DFT results

At the r2SCANh level, Ni3Si in Pm-3m shows a volume of the unit cell (4 atoms) of 41.12 Å³ and a volume per atom of 10.28 Å³.
According to CAM-B3LYP+SOC, Sr2Ca2Cd2P2BiSb in Cm, No. 8 has a volume of the unit cell (Z = 2) of 585.3 Å³.
At the AM05 level, SrAg2SnS4 in I222, No. 23 shows a volume of the unit cell (16 atoms) of 381.1 Å³ and a volume per atom of 23.82 Å³.
At the DFT-PBEsol level, CoRhAl in Pmmm shows a volume of the unit cell of 46.52 Å³, a number of atoms in the cell of 3 and a volume per atom of 15.51 Å³.
At the r2SCAN+D3(BJ) level, Si3CO8 in C2, No. 5 shows a volume of the unit cell of 334.3 Å³ and a number of formula units Z of 2.
At the r2SCAN+rVV10 level, Sr2Ni3 in P-3m1, No. 164 shows a volume of the unit cell (5 atoms) of 123.1 Å³.
According to DFT-r2SCAN, Ta6CrRh in I4/mmm, No. 139 has a volume of the unit cell (16 atoms) of 266.2 Å³.
At the rVV10 level, CSe2 in Pa-3, No. 205 shows a volume of the unit cell of 219.4 Å³, a number of formula units Z of 4 and a volume per atom of 18.28 Å³.
According to PET-OMat-S (machine-learned potential), Nb5In in P4/mmm, No. 123 has a volume of the unit cell of 113.7 Å³ and a number of atoms in the cell of 6.
According to r2SCAN+rVV10, Ba2PrRuO6 in C2/m, No. 12 has a volume of the unit cell (20 atoms) of 308.0 Å³.
At the r2SCAN+rVV10 level, Tl2BaPbSe4 in I222, No. 23 shows a volume of the unit cell (16 atoms) of 461.3 Å³.
At the DFT-r2SCAN level, NiPt2Zn in P4/mmm, No. 123 shows a volume of the unit cell of 54.52 Å³ and a number of atoms in the cell of 4.